Simulation summary

Cu3Au8Al2 (C2/m, monoclinic); r2SCAN; theoretical band gap in the presence of spin-orbit coupling 0.00 eV
Ge2Sn4SiC (Amm2, orthorhombic); PBEsol; lowest optical phonon frequency at Γ (imaginary shown as negative) 38.20 cm-1
Pd2AuIn4 (C2/m, monoclinic); PBEsol; average DOS within approximately ±0.2 eV of the Fermi level 0.401 states/eV per atom
Mg2InTaN4 (I-42m); r2SCAN; Ta–N nearest-neighbor distance 1.95 Å; Mg–N nearest-neighbor distance 2.09 Å; In–N nearest-neighbor distance 2.17 Å
Mn2Ge (P6_3/mmc, hexagonal); r2SCAN; N(EF) 0.41 per eV per atom
ZnN4H8Cl2 (C2/m, monoclinic); r2SCAN+rVV10; N quadrupolar coupling magnitude 4.42 MHz; N NQR frequency ν_NQR (highest line) 4.39 MHz; Vzz at the Cl nucleus 5.02 ×10²¹ V/m²; asymmetry parameter η of the Cl EFG tensor 0.21; Cl quadrupolar coupling magnitude 9.91 MHz; Cl NQR frequency ν_NQR (highest line) 4.99 MHz
amorphous Hf90Al10 oxynitride with 45% N; r2SCAN+rVV10 (remark: a learned potential made the glass); harmonic lattice specific heat CV at 500 K 0.305 J/g·K; harmonic lattice specific heat CV at 600 K 0.316 J/g·K
Na2PbGeTe4 (I-42m); LDA; enthalpy of formation -0.45 eV per atom
InSb3S2Se2Te2 (Cm, monoclinic); rev-vdW-DF2; V/N 27.9 Å^3/atom
C14 Laves phase CsNa2 (P63/mmc); r2SCAN; dip position in the reflection spectrum 390 nm; R_min at the reflectivity dip 61 %
RbLaSnBr6 (P312, trigonal); r2SCAN; lowest optical phonon frequency at Γ (imaginary shown as negative) 11.06 cm-1; mean high-frequency relative permittivity 3.187; zero-frequency electronic refractive index (directional average) 1.785; birefringence n∥ − n⊥ relative to the optic axis -0.163
CdSnS (P2_1/m, monoclinic); r2SCAN+rVV10; crystallographic density Dx 5.86 g/cm3; ΔE vs. competing phases 317 meV atom⁻¹; cohesive energy of the solid 2.81 eV per atom; total density of states (TDOS) at EF 0.27 per eV per atom
RbMgAlF6 (Imma, orthorhombic); HSE06; theoretical direct gap Eg^dir 9.10 eV; theoretical band gap in the presence of spin-orbit coupling 8.90 eV
LiTlRuBr6 (P312, trigonal); HSE06; theoretical band gap 1.05 eV
Mn2Pt8Zn (C2/m); r2SCAN; N(EF) 0.71 per eV per atom
ordered SnTe0.5S1.5 (C2/m, monoclinic), sulfur-on-tin antisite (S_{Sn}), lattice site 4i, frac. coords [0.25, 0, 0.5]; r2SCAN+rVV10 with HSE06 band edges (remark: further charges may be stable); zero-phonon line for hole capture in charge state +1 0.56 eV; classical barrier ΔEb for non-radiative hole capture in the +1 charge state 0.00 eV